DFT results

## BeO [P63mc], Ga migration by the interstitial mechanism, wurtzite, charge +1
r²SCAN results
migration barrier (within the (0 0 1) plane): 1.48 eV
upper bound on the migration barrier (in all three dimensions): 2.19 eV

## CaZnTeO5 [C2/c]
SevenNet-0 (machine-learned potential) results
volume: 14 Å³ per atom

## LaYCu2O2S2 [No. 99]
r²SCAN results
remark: signs depend on the cell's orientation
piezoelectric stress coefficient (e15): -1.03 C/m²
piezoelectric stress coefficient (e31): -0.39 C/m²
piezoelectric stress coefficient (e33): -0.02 C/m²

## RbFeP3O9 [No. 1]
HSE results
calculated least direct gap: 3.97 eV

## LaScCu2As4 [No. 99]
r²SCAN results
colour CIELAB (L*): 74
colour CIELAB (a*): 0.00
colour CIELAB (b*): -2
colour CIELAB (C*): 2

## Ga2TiF8 [No. 12]
r²SCAN results
calculated least direct gap: 2.26 eV

## Cu2Ga2Te3S [No. 5]
HSE12s results
hole mass (harmonic mean over directions): 0.297 m_e
shear modulus (Hill average): 28.64 GPa
Young's modulus (Hill average): 73.32 GPa
highest zone-centre vibration of the computed cell: 317.9 cm⁻¹
energy of mixing from CuGaS2 and CuGaTe2 in the I-42d structure: 30.29 meV/atom
Poisson's ratio (Hill average): 0.280

## Zr2ZnSb3 [No. 115]
r²SCAN results
resistivity times mean free path along worst axis: 39.1 ×10⁻¹⁶ Ω m²